First-principles data

Hf2MoSiC4 (P3m1), P3m1 order with 10% unlike pairs
functional: PBEsol
D(E) averaged from about 0.4 eV below to about 0.4 eV above EF: 0.280 states/eV per atom
energy relative to the P3m1 ordering with 40% unlike pairs: 4.578 meV atom⁻¹

orthorhombic IrO8V2W (Imm2, orthorhombic), v_O^{0} (site 4 of 4), supercell of 36 atoms
functional: HSE06
D(E) averaged from about 0.4 eV below to about 0.4 eV above EF: 0.008 states/eV per atom
M_tot per cell: 9 Bohr magnetons
highest spin moment of any atom: 1.540 Bohr magnetons

2H-S2Ta, Rh_Ta, 1/8 substitution
functional: HSE06+D3(BJ)
remark: doubtful: the cells may differ in a second way, such as a distortion that only some of them made, so their differences needn't come from the stated change
D(E) averaged from about 0.4 eV below to about 0.4 eV above EF: 0.252 states/eV per atom

cubic GaMgNiRu (F-43m, cubic), Ni_Mg^{0}, supercell of 32 atoms
functional: mBEEF
D(E) averaged from about 0.4 eV below to about 0.4 eV above EF: 0.442 states/eV per atom

rhombohedral Pd3Te8 (R-3, rhombohedral), uniaxial strain ∥ [0001]: +2.4%, transverse dimensions constant
functional: optB88-vdW
D(E) averaged from about 0.4 eV below to about 0.4 eV above EF: 0.551 states/eV per atom

monoclinic AgAu3Sn (C2/c, monoclinic), Au_Sn^{0}, supercell of 30 atoms
functional: r²SCAN
remark: doubtful: this method may have relaxed the cell to another structure than the given one
D(E) averaged from about 0.4 eV below to about 0.4 eV above EF: 0.288 states/eV per atom

tetragonal Nb4O5 (P42/nmc, tetragonal)
functional: vdW-DF-cx
D(E) averaged from about 0.4 eV below to about 0.4 eV above EF: 0.320 states/eV per atom

MnFe4Pt3Pd4 (Pmmm), on the lattice of MnFe4Pt3Ni4
functional: HSE06
D(E) averaged from about 0.4 eV below to about 0.4 eV above EF: 0.326 states/eV per atom
spin polarization near the Fermi level: -32.21 %
highest spin moment of any atom: 4.203 Bohr magnetons